Q: What does r2SCAN+rVV10 give for the (-111) surface of C13H13AgN4O3S [P-1] (ending in H (out of C2H) over O (out of OH), half a plane of C2H2, H (out of OH), 2 C (out of C2H) and H)?
A: The outer atoms move out from slab middle (H) is 0.10 Å.

Q: What does r2SCAN+rVV10 give for a (10-10)-oriented surface of Y3As2Te [#164] (top layer Y (out of YAs), then As (out of YAs) and YTe)?
A: The outer atoms move out from slab middle (Y) is -0.36 Å.

Q: What does r2SCAN give for a (100)-oriented surface of calcium ferrite-type SrSc2O4 (top layer Sr, then O)?
A: The outer atoms move out from slab middle (Sr) is -0.19 Å.

Task: estimate the r2SCAN+U result for a (01-12)-oriented surface of GaCr(BO3)2 [#148] (top layer a half-occupied layer of O, then a half-occupied layer of B2O2, a half-occupied layer of O and GaCr).
Answer: outer atoms move out from slab middle (O) -1.82 Å

Task: estimate the r2SCAN result for the (110) surface of SmTl [Pm-3m] (ending in SmTl over SmTl).
Answer: outer atoms move out from slab middle (Tl) 0.08 Å and outer atoms move out from slab middle (Sm) 0.07 Å

Task: estimate the r2SCAN+rVV10 result for the (10-110) surface of TeSe2 [R-3m] (ending in Se over Te).
Answer: outer atoms move out from slab middle (Se) -0.05 Å

Task: estimate the r2SCAN result for a (010)-oriented surface of Ca2SiO4 [#14] (top layer Ca, then O, O, Ca and O).
Answer: outer atoms move out from slab middle (Ca) -0.30 Å

Task: estimate the r2SCAN result for a (100)-oriented surface of Al2Ge2O7 [#14] (top layer O, then Al).
Answer: outer atoms move out from slab middle (O) 0.08 Å

Task: estimate the r2SCAN result for the (111) surface of rock-salt CdS [Fm-3m] (ending in half a plane of S over Cd).
Answer: outer atoms move out from slab middle (S) -0.07 Å

Task: estimate the r2SCAN result for a (100)-oriented surface of B2 HfRu [#221] (top layer a half-occupied layer of Ru, then Hf).
Answer: outer atoms move out from slab middle (Ru) -0.31 Å

Q: What does r2SCAN give for a (110)-oriented surface of V3Fe [#223] (top layer a half-occupied layer of V, then V and Fe)?
A: The outer atoms move out from slab middle (V) is -0.31 Å.

Q: What does r2SCAN give for a (110)-oriented surface of CuZn3O(PO4)2 [#12] (top layer O, then O)?
A: The outer atoms move out from slab middle (O) is -0.39 Å.